Calculated properties

- rhombohedral NaLaZr2O6 (R3, rhombohedral): r²SCAN+rVV10 total spin moment per formula unit 0.00 μB
- Cs10Si4Te3 (R3m): r²SCAN+rVV10 net moment 0.00 μB per formula unit
- K2PuO4 (I4/mmm): r2SCAN meta-GGA magnetic moment per formula unit 0.00 μB
- Cd4TeSeS2 (I-4): HSE06 hybrid DFT total spin moment 0.00 μB per formula unit
- tetragonal potassium hexafluoronickelate(III) (K3NiF6) (I4/mmm, tetragonal): r²SCAN+U (remark: the magnetic order is undecided) magnetic moment 1.0 μB/formula unit
- rhombohedral AlSi4C4N (R3m, rhombohedral): r²SCAN+rVV10 total magnetic moment per formula unit 0.00 μB
- MgCu2-type GdAl2: RPBE total spin moment 7.40 μB/formula unit
- rocksalt europium telluride (Fm-3m, cubic): r²SCAN0 (remark: in its own antiferromagnetic order) net magnetic moment per formula unit 0.00 μB
- trigonal FeW18S35 (P3m1, trigonal): r²SCAN+rVV10 (remark: the magnetic order is undecided) net moment 4.00 μB/formula unit
- cubic Tc2AlSi (Fm-3m, cubic): r2SCAN meta-GGA total magnetic moment 0.00 μB/formula unit
- ZrNiGa (P63/mmc): r2SCAN meta-GGA net moment 0.25 μB per formula unit
- InGa2AlO6 (Pmma): r2SCAN meta-GGA magnetic moment 0.00 μB/formula unit
- cubic NaNdTe2 (Fd-3m, cubic): DFT (PBE) (remark: 4f moments left out) net moment 0.00 μB/formula unit
- tetragonal UAuSb2 (P4/nmm, tetragonal): SOGGA total magnetic moment per formula unit 0.00 μB
- orthorhombic vanadium monotelluride (VTe) (Cmcm, orthorhombic): DFT (PBEsol) total magnetic moment 0.00 μB per formula unit
- LiTaOF4 (C2/m): r²SCAN+rVV10 net magnetic moment 0.00 μB per formula unit
- monoclinic VGa (P21/m, monoclinic): r2SCAN meta-GGA magnetic moment 0.00 μB/formula unit
- BaMoP2O8 (P-3m1): DFT (PBE) (remark: another spin order may be lower) total spin moment 2.00 μB/formula unit
- rhombohedral Nb4C2PF2 (R3m, rhombohedral): r²SCAN+rVV10 total spin moment 0.00 μB per formula unit
- cubic Ni3Ga (Pm-3m, cubic): HSE06 hybrid DFT total spin moment per formula unit 1.26 μB
- goethite (HFeO2) (Pnma): DFT (PBE) magnetic moment per formula unit 0.00 μB
- SrRuO3 (I4/mcm): SCAN net magnetic moment 0.17 μB/formula unit
- rhombohedral NaBaBi(BO3)2 (R-3, rhombohedral): r²SCAN+rVV10 total magnetic moment 0.00 μB/formula unit
- orthorhombic yttrium(III) selenide (Y2Se3) (Fddd, orthorhombic): r2SCAN meta-GGA total magnetic moment 0.00 μB/formula unit